First-principles data

compound	symmetry	system	functional	remark	result
MnPtSe2S2	Cm, monoclinic	superlattice with a 1 + 1 repeat	r2SCAN+rVV10	-	reflectance at 589 nm 43.12 %; refractive index n (λ = 589 nm) 3.700; optical extinction coefficient at a wavelength of 589 nm 1.982; refractive index n (λ = 193 nm) 1.662; optical extinction coefficient at a wavelength of 193 nm 1.194
Cd2Zn3HgS3Se3	Cm, monoclinic	-	DFT-HSE06	doubtful: the k-mesh, or the interpolation on it, may be too coarse	reflectance at 589 nm 21.84 %; refractive index n (λ = 589 nm) 2.751; optical extinction coefficient at a wavelength of 589 nm 0.104